DFT results

Formula; Space group; Case; Method; Remark; Result
PdN2O6; P2_1/c, monoclinic; substitutional F impurity at the O site, site 4e at 0.03 0.19 0.21, in equilibrium with the phases into which the crystal would decompose; r2SCAN+rVV10 with HSE06 band edges; further charges may be stable; "charge-state 0 formation energy (EF at the VB maximum) 1.48 eV; charge-state -1 formation energy (EF at the VB maximum) 3.49 eV"
BiSr3N; Pm-3m, cubic; substitutional O impurity at the N site, in the growth that favours it most; r2SCAN+rVV10 with HSE06 band edges; "further charges may be stable; Its formation energy is below zero at every Fermi level, so either the crystal takes up this defect in bulk, or a competing phase that would limit it isn't listed"; charge-state +1 formation energy (EF at the VB maximum) -1.13 eV
BaCaMgAsP; Cmc21; Al on Mg's site, in the growth that favours it most; r2SCAN+rVV10 with HSE06 band edges; further charges may be stable; "charge-state +1 formation energy (EF at the VB maximum) -0.83 eV; charge-state 0 formation energy (EF at the VB maximum) 0.47 eV"
W3Te2Se4; P-6m2, hexagonal; substitutional Cr impurity at the W site, site 1a at 0 0 0, in the growth that favours it most; r2SCAN+rVV10 with HSE06 band edges; further charges may be stable; "charge-state +2 formation energy (EF at the VB maximum) 0.99 eV; charge-state +1 formation energy (EF at the VB maximum) 0.73 eV; charge-state 0 formation energy (EF at the VB maximum) 0.97 eV; charge-state -1 formation energy (EF at the VB maximum) 1.84 eV; charge-state -2 formation energy (EF at the VB maximum) 3.38 eV"
BeCN2; I-4m2, tetragonal; Be self-interstitial, in equilibrium with the phases into which the crystal would decompose; r2SCAN with HSE06 band edges; further charges may be stable; "charge-state +2 formation energy (EF at the VB maximum) -1.27 eV; charge-state +1 formation energy (EF at the VB maximum) 1.23 eV; charge-state 0 formation energy (EF at the VB maximum) 1.93 eV"
HgCu2SiSe2S2; Fmm2, orthorhombic; H in an interstitial position, in the growth that favours it most; r2SCAN with HSE06 band edges; -; "charge-state +1 formation energy (EF at the VB maximum) 0.70 eV; charge-state -1 formation energy (EF at the VB maximum) 2.87 eV"
o-SiP; -; substitutional O impurity at the P site, site 4a at 0 0.11 0.35, in the growth that favours it most; r2SCAN+rVV10 with HSE06 band edges; -; "charge-state +1 formation energy (EF at the VB maximum) 2.00 eV; charge-state 0 formation energy (EF at the VB maximum) 2.71 eV; charge-state -1 formation energy (EF at the VB maximum) 3.56 eV"
ordered Mg0.75Zn0.25Te; P-43m, cubic; substitutional Li impurity at the Mg site, in the growth that favours it most; r2SCAN+rVV10 with HSE06 band edges; further charges may be stable; "charge-state +1 formation energy (EF at the VB maximum) 1.33 eV; charge-state 0 formation energy (EF at the VB maximum) 1.03 eV; charge-state -1 formation energy (EF at the VB maximum) 1.59 eV"
monoclinic double perovskite MoCaSr2O6; -; substitutional N impurity at the O site, site 4e at 0.36 0.23 0.05, in the growth that favours it most; r2SCAN with HSE06 band edges; further charges may be stable; "charge-state +3 formation energy (EF at the VB maximum) -2.82 eV; charge-state +2 formation energy (EF at the VB maximum) -1.80 eV; charge-state +1 formation energy (EF at the VB maximum) 0.26 eV; charge-state 0 formation energy (EF at the VB maximum) 2.48 eV; charge-state -1 formation energy (EF at the VB maximum) 4.24 eV"
Sb4Se3S3; Pmc21; Ni on Sb's site, site 2b at 0.5 0.42 0.94, in the growth that favours it most; r2SCAN+rVV10 with HSE06 band edges; -; "charge-state +1 formation energy (EF at the VB maximum) 0.86 eV; charge-state 0 formation energy (EF at the VB maximum) 1.50 eV; charge-state -1 formation energy (EF at the VB maximum) 1.78 eV; charge-state -2 formation energy (EF at the VB maximum) 2.72 eV; charge-state -3 formation energy (EF at the VB maximum) 3.97 eV"
ZnO; -; substitutional Ti impurity at the Zn site, in the growth that favours it most; r2SCAN with HSE06 band edges; further charges may be stable; charge-state +2 formation energy (EF at the VB maximum) -4.02 eV
smithsonite (ZnCO3); R-3c, rhombohedral; substitutional F impurity at the O site, in the growth that favours it most; r2SCAN with HSE06 band edges; -; "charge-state +1 formation energy (EF at the VB maximum) -1.05 eV; charge-state 0 formation energy (EF at the VB maximum) 2.89 eV; charge-state -1 formation energy (EF at the VB maximum) 7.14 eV"
TlSbP2Se6; P21; F on Se's site, site 2a at 0.09 0.7 0.23, in the growth that favours it most; r2SCAN+rVV10 with HSE06 band edges; -; "charge-state +1 formation energy (EF at the VB maximum) -0.18 eV; charge-state -1 formation energy (EF at the VB maximum) 2.01 eV"
hexagonal La2O3; P-3m1, trigonal; substitutional Ti impurity at the La site, in the growth that favours it most; r2SCAN with HSE06 band edges; -; "charge-state -1 formation energy (EF at the VB maximum) 6.38 eV; charge-state -2 formation energy (EF at the VB maximum) 11.19 eV; charge-state -3 formation energy (EF at the VB maximum) 16.33 eV"
Ga2ZnO4; Imma, orthorhombic; vacant O site, site 8h at 0 0.01 0.24, in the growth that favours it most; r2SCAN with HSE06 band edges; further charges may be stable; "charge-state +2 formation energy (EF at the VB maximum) -2.84 eV; charge-state +1 formation energy (EF at the VB maximum) -0.74 eV; charge-state 0 formation energy (EF at the VB maximum) 1.46 eV"
SnS2; Fd-3m, cubic; H in an interstitial position, in the growth that favours it most; r2SCAN with HSE06 band edges; -; "charge-state +1 formation energy (EF at the VB maximum) -0.53 eV; charge-state 0 formation energy (EF at the VB maximum) 1.50 eV; charge-state -1 formation energy (EF at the VB maximum) 3.70 eV"